Compound  Symmetry  Theory  Result
Zn2RuMgY4  R-3m  r²SCAN  shortest Y–Ru bond length 2.82 angstrom; shortest Y–Zn bond length 2.97 angstrom; shortest Y–Mg bond length 3.20 angstrom
CuRh2Y3  P4/mmm  r²SCAN  shortest Y–Rh bond length 2.95 angstrom; shortest Y–Cu bond length 3.00 angstrom
Ga2Au3Ca  P63/mmc  r²SCAN  shortest Au–Ga bond length 2.59 angstrom; shortest Ca–Au bond length 3.18 angstrom
RhThLiGe2  I-4m2  r²SCAN  shortest Li–Ge bond length 2.49 angstrom; shortest Rh–Ge bond length 2.49 angstrom; shortest Th–Ge bond length 3.22 angstrom
Ca8ZnGa2  C2/m  r²SCAN  shortest Ca–Ga bond length 3.05 angstrom; shortest Ca–Zn bond length 3.20 angstrom
CoNi6Ga  P4/mmm  r²SCAN  shortest Co–Ni bond length 2.46 angstrom; shortest Ni–Ni bond length 2.46 angstrom; shortest Ni–Ga bond length 2.48 angstrom
C15H12N4S  P-1  r2SCAN+rVV10  shortest C–H bond length 1.08 angstrom; shortest C–N bond length 1.16 angstrom; shortest C–C bond length 1.34 angstrom; shortest C–S bond length 1.66 angstrom
Ba2Mg4GaSn3  P-4m2  r²SCAN  shortest Mg–Sn bond length 2.86 angstrom; shortest Mg–Ga bond length 2.88 angstrom; shortest Ba–Sn bond length 3.70 angstrom
NH4Y(C2O4)(SO4)·H2O  P21/c  r2SCAN+rVV10  shortest H–O bond length 0.97 angstrom; shortest N–H bond length 1.02 angstrom; shortest C–O bond length 1.25 angstrom; shortest S–O bond length 1.47 angstrom; shortest Y–O bond length 2.31 angstrom
AgV2F12  P-1  r2SCAN+rVV10  shortest V–F bond length 1.71 angstrom; shortest Ag–F bond length 2.09 angstrom
C6H7N3O3  P212121  r2SCAN+rVV10  shortest C–H bond length 1.08 angstrom; shortest N–N bond length 1.13 angstrom; shortest C–O bond length 1.41 angstrom
LiGaCl3  Pnma  r²SCAN  shortest Ga–Cl bond length 2.24 angstrom; shortest Li–Cl bond length 2.53 angstrom
MgCuSi  Imm2  r²SCAN  shortest Cu–Si bond length 2.38 angstrom; shortest Mg–Cu bond length 2.75 angstrom; shortest Mg–Si bond length 2.79 angstrom
ordered Ba0.5Ca0.5Cu5  Pmmm  r²SCAN  shortest Cu–Cu bond length 2.45 angstrom; shortest Ca–Cu bond length 2.90 angstrom; shortest Ba–Cu bond length 3.07 angstrom
LiNaCsBr3  Cmcm  r2SCAN+rVV10  shortest Li–Br bond length 2.49 angstrom; shortest Na–Br bond length 2.86 angstrom; shortest Cs–Br bond length 3.62 angstrom
CdYCsBr6  P312  r2SCAN+rVV10  shortest Cd–Br bond length 2.78 angstrom; shortest Y–Br bond length 2.80 angstrom; shortest Cs–Br bond length 3.56 angstrom
Hf2CoCu  P21/m  r²SCAN  shortest Hf–Co bond length 2.61 angstrom; shortest Co–Cu bond length 2.62 angstrom
Pa2H2Te3  Immm  r²SCAN  shortest Pa–H bond length 2.19 angstrom; shortest H–Te bond length 2.94 angstrom; shortest Pa–Te bond length 3.14 angstrom
Ga2PtSc3  P4/mmm  r²SCAN  shortest Sc–Pt bond length 2.84 angstrom; shortest Sc–Ga bond length 2.89 angstrom
Sr2RuNbO6  P4/mmm  r²SCAN  shortest Nb–O bond length 1.94 angstrom; shortest Ru–O bond length 2.00 angstrom; shortest Sr–O bond length 2.69 angstrom
Cu2BaSi2  Cmcm  r²SCAN  shortest Cu–Si bond length 2.35 angstrom; shortest Ba–Si bond length 3.29 angstrom
InAu6Ca2  P-3m1  r²SCAN  shortest Au–In bond length 2.73 angstrom; shortest Ca–Au bond length 3.21 angstrom
Ni4Cu3CaO12  Im-3  r2SCAN+U  shortest Cu–O bond length 1.85 angstrom; shortest Ni–O bond length 1.92 angstrom; shortest Ca–O bond length 2.55 angstrom
Pt3Fe  Pmmm  r²SCAN  shortest Pt–Pt bond length 2.69 angstrom; shortest Fe–Pt bond length 2.71 angstrom